Computed values

Y2Ag intermetallic (I4/mmm) by DFT-r2SCAN → unit cell volume 163.5 Å³, number of formula units Z 2
LaRhC2 (lanthanum rhodium carbide) (Amm2) by r2SCAN+rVV10 → unit cell volume 119.2 Å³, number of atoms in the cell 8
Co7Al intermetallic (Fm-3m) by PET-OMat-S (machine-learned potential) → unit cell volume 354.1 Å³, number of atoms in the cell 32
SrIn2 intermetallic (P63/mmc) by r2SCAN+rVV10 → unit cell volume 175.1 Å³, number of atoms in the cell 6
Mg3Y2Sc intermetallic (P4/mmm) by mBEEF → unit cell volume 156.2 Å³, number of atoms in the cell 6
CoNiSi4 (cobalt nickel silicide) (P4/mmm) by DFT-PBE → unit cell volume 78.06 Å³, number of formula units Z 1
BaMnSn2 intermetallic (I4/mmm) by PET-OMat-S (machine-learned potential) → unit cell volume (Z = 4) 508.0 Å³, volume per atom 31.75 Å³
Pb2SnSTeSe (C2) by DFT-r2SCAN → unit cell volume (Z = 2) 358.9 Å³